DFT results

According to r2SCAN+rVV10+SOC, LaRu2Si2N (I4/mmm) has a volume of the conventional unit cell of 191.0 Å³ and a number of formula units Z of 2.
At the LDA level, fluorite-type SiO2 shows a volume of the conventional unit cell (12 atoms) of 91.92 Å³ and a volume per atom of 7.660 Å³.
At the r2SCAN+rVV10 level, KMgAuTe2 (Cmme, orthorhombic) shows a volume of the conventional unit cell of 642.2 Å³ and a number of formula units Z of 4.
According to LDA, BaAuGe (P-6m2, hexagonal) has a volume of the conventional unit cell of 79.42 Å³ and a number of atoms in the cell of 3.
At the LDA level, HfNi2Si2 (I4/mmm, tetragonal) shows a volume of the conventional unit cell (Z = 2) of 129.6 Å³.
At the MACE-MPA-0 (machine-learned potential) level, Bi2Sb2Te5Se (Cm, monoclinic) shows a volume of the conventional unit cell of 690.7 Å³ and a number of formula units Z of 2.
At the PBEsol level, Mo6PtAg (Pm-3, cubic) shows a volume of the conventional unit cell (Z = 1) of 122.8 Å³ and a volume per atom of 15.35 Å³.
At the r2SCAN+rVV10 level, CuScTe2 (P-421m) shows a volume of the conventional unit cell (Z = 2) of 197.8 Å³ and a volume per atom of 24.73 Å³.
According to r2SCAN, LaAu2Si2 (I4/mmm, tetragonal) has a volume of the conventional unit cell (10 atoms) of 195.8 Å³ and a volume per atom of 19.58 Å³.
At the PET-MAD-S 1.6 (machine-learned potential) level, B3N2As (Imm2, orthorhombic) shows a volume of the conventional unit cell of 97.68 Å³ and a number of formula units Z of 2.
At the rev-vdW-DF2 level, CuSnO2 (P4/nmm, tetragonal) shows a volume of the conventional unit cell (8 atoms) of 117.3 Å³.
According to MACE-MPA-0+D3(BJ) (machine-learned potential), LiTaO3 (Cmcm, orthorhombic) has a volume of the conventional unit cell of 286.0 Å³ and a number of atoms in the cell of 20.